First-principles data

| Compound | Symmetry | Case | Functional | Remark | Result |
|---|---|---|---|---|---|
| Bi2Ba2O5 | P21/c, no. 14 | Bi_{i} center, optimal growth conditions for forming the defect | r2SCAN with HSE06 band edges | further charges may be stable | formation energy at the VBM for charge state +1 2.33 eV; formation energy at the VBM for charge state -1 7.46 eV |
| ZnBa3ON2 | P4/mmm, no. 123 | Li_{Zn} center, optimal growth conditions for forming the defect | r2SCAN with HSE06 band edges | - | formation energy at the VBM for charge state 0 2.09 eV; formation energy at the VBM for charge state -1 2.09 eV |
| Zn2BeO3 | Imm2 | interstitial O, in the growth that favours it most | r2SCAN with HSE06 band edges | - | formation energy at the VBM for charge state +1 1.84 eV; formation energy at the VBM for charge state 0 2.53 eV; formation energy at the VBM for charge state -1 5.10 eV; formation energy at the VBM for charge state -2 8.43 eV |
| ordered W0.5Mo0.5Se2 | P-6m2, no. 187 | Se_{Mo} center, optimal growth conditions for forming the defect | r2SCAN+rVV10 with HSE06 band edges | further charges may be stable | formation energy at the VBM for charge state +2 3.41 eV; formation energy at the VBM for charge state +1 3.17 eV; formation energy at the VBM for charge state 0 3.05 eV; formation energy at the VBM for charge state -1 3.75 eV; formation energy at the VBM for charge state -2 5.15 eV |
| smithsonite (ZnCO3) | R-3c, no. 167 | In_{Zn} center, optimal growth conditions for forming the defect | r2SCAN with HSE06 band edges | further charges may be stable | formation energy at the VBM for charge state +1 -2.73 eV |
| MgBe2S3 | Cc | Mg on Be's site, site 4a at 0.5 0.24 0.99, in the growth that favours it most | r2SCAN with HSE06 band edges | - | formation energy at the VBM for charge state +1 0.21 eV; formation energy at the VBM for charge state 0 0.29 eV; formation energy at the VBM for charge state -1 4.96 eV; formation energy at the VBM for charge state -2 9.51 eV |
| zincblende Ge0.5Si0.5 | F-43m, no. 216 | Ir_{Ge} center, optimal growth conditions for forming the defect | r2SCAN with HSE06 band edges | - | formation energy at the VBM for charge state +1 1.65 eV; formation energy at the VBM for charge state 0 1.92 eV; formation energy at the VBM for charge state -2 3.83 eV; formation energy at the VBM for charge state -3 5.26 eV |
| Al2CaSiO6 | Cc, no. 9 | V_{Al} center, lattice site 4a (0.01 0.41 0.52), growth environment most favourable for its incorporation | r2SCAN with HSE06 band edges | - | formation energy at the VBM for charge state +1 4.50 eV; formation energy at the VBM for charge state -2 9.32 eV; formation energy at the VBM for charge state -3 12.79 eV |